First-principles data

- NaLa2NbO6 (R3): DFT-r2SCAN unit cell volume (hexagonal axes) 422.7 Å³, number of formula units Z 3, volume per atom 14.09 Å³
- Mn5Si3 (P63/mcm): DFT-r2SCAN unit cell volume (Z = 2) 174.9 Å³
- Ru4GeB (P4mm): DFT-PBEsol unit cell volume 77.65 Å³, number of formula units Z 1, volume per atom 12.94 Å³
- intermetallic MnFe3PtNi (Pmm2): PET-OMat-S (machine-learned potential) unit cell volume 69.93 Å³, number of formula units Z 1
- Ni9PdSb2 (nickel palladium antimonide) (P4/mmm): DFT-r2SCAN unit cell volume (Z = 1) 147.6 Å³, volume per atom 12.30 Å³
- intermetallic TiPd7 (Fm-3m): HISS unit cell volume (Z = 4) 473.7 Å³
- zinc germanium nitride (P3m1): DFT-PBEsol unit cell volume (4 atoms) 46.20 Å³
- HfTi3O8 (Cmmm): DFT (LDA) unit cell volume 254.1 Å³, number of formula units Z 2
- Y4SnPTe2 (P2/m): r2SCAN+rVV10 unit cell volume (8 atoms) 222.0 Å³
- sodium metaaluminate (P63/mmc): DFT-r2SCAN unit cell volume 88.67 Å³, number of formula units Z 2
- CdZnSeTe (P3m1): Stillinger-Weber (force field) unit cell volume 223.6 Å³, number of atoms in the cell 8, volume per atom 27.95 Å³
- ZnAg2SnTe4 (I-42m): DFT-HSE06 unit cell volume 518.8 Å³, number of formula units Z 2
- WMoS2Se2 (Pm): MACE-MPA-0+D3(BJ) (machine-learned potential) unit cell volume 115.2 Å³, number of formula units Z 1
- CsHgBr3 (P63/mmc): PET-OMat-S (machine-learned potential) unit cell volume (Z = 2) 384.3 Å³
- lithium hydrogen sulfide (Ama2): r2SCAN+rVV10 unit cell volume 185.0 Å³, number of atoms in the cell 12, volume per atom 15.41 Å³
- silver tetracyanoborate (P-43m): DFT-PBEsol unit cell volume 184.1 Å³, number of atoms in the cell 10